{"compound": "amorphous Ge27As22Se51", "method": "r²SCAN+rVV10", "remark": "a learned potential made the glass; its conductivities tend to be high", "Cahill-Pohl minimum thermal conductivity at 300 K [W/(m K)]": 0.31, "Cahill-Pohl minimum thermal conductivity at high temperature [W/(m K)]": 0.32, "longitudinal speed of sound [km/s]": 2.54, "transverse speed of sound [km/s]": 1.39}
{"compound": "CoZnGeO4", "space_group": "P4122", "method": "r²SCAN+U", "quadrupole coupling size (Co) [MHz]": 20.3, "highest NQR line (Co) [MHz]": 4.08, "field gradient Vzz (Ge) [×10²¹ V/m²]": 1.31, "field gradient's asymmetry (Ge)": 0.62, "quadrupole coupling size (Ge) [MHz]": 6.19, "highest NQR line (Ge) [MHz]": 1.00}
{"compound": "CsLiZnSe2", "space_group": "I-4m2", "method": "DFT-r2SCAN", "lowest optical phonon at the zone centre (negative if imaginary) [cm⁻¹]": 57.44, "mean lattice thermal conductivity at 300 K [W/(m K)]": 2.211, "lattice thermal conductivity across the c axis at 300 K [W/(m K)]": 2.677, "mean lattice thermal conductivity at 300 K with a single isotope of each element [W/(m K)]": 2.267}
{"compound": "Al3CuPd2", "space_group": "P-3m1", "method": "DFT-r2SCAN", "width of hyperbolic range [eV]": 0.00, "mean interband ε2 from 800 to 2500 nm": 23}